Calculated properties

Compound & Space group & Case & Theory & Remark & Result \\
\hline
Cu(IO3)(OH) & Pnma & - & r2SCAN+rVV10 & - & nearest-neighbour H–O distance 0.98 angstrom; nearest-neighbour I–O distance 1.81 angstrom; nearest-neighbour Cu–O distance 1.94 angstrom \\
CaLa₂Cu₄Si₄ & Immm, orthorhombic & - & DFT (r2SCAN) & - & Re εr at 633 nm wavelength -0.79; imaginary part of the relative permittivity at 633 nm 12 \\
Sr3ZnSn3 & C2/m & - & DFT (r2SCAN) & - & Sr 4d projected DOS at the Fermi level (states/eV per Sr atom) 0.18; Zn 3d projected DOS at the Fermi level (states/eV per Zn atom) 0.003; Sn 5s projected DOS at the Fermi level (states/eV per Sn atom) 0.020; Sn 5p projected DOS at the Fermi level (states/eV per Sn atom) 0.13 \\
Nd(IO₃)₃ & P2₁/c, monoclinic & H in an interstitial position (Hᵢ), in equilibrium with the phases into which the crystal would decompose & r2SCAN with HSE06 band edges & further charges may be stable & formation energy (charge +1, Fermi level at VBM) -1.24 eV; formation energy (charge 0, Fermi level at VBM) 2.10 eV; formation energy (charge -1, Fermi level at VBM) 5.35 eV \\